Rb2RhTe3O12 (No. 166) was studied in r²SCAN shifted to the HSE06 gap, where its computed blueshift of the absorption onset from the bandgap equals 0.17 eV, its threshold energy for direct absorption of 10 per micrometer equals 1.85 eV and its η_max of an ideal 0.5 μm thick solar cell (direct transitions only) equals 20.2 %. Within r²SCAN+rVV10, Rb2LaCeTe4 (No. 10) is found to have an energy above hull (E_hull) of 0.0 meV atom⁻¹, a crystal binding energy relative to isolated atoms of 4.24 eV/atom, a crystal density of 4.97 g cm⁻³ and a SOC-corrected formation energy of -1.698 eV/atom.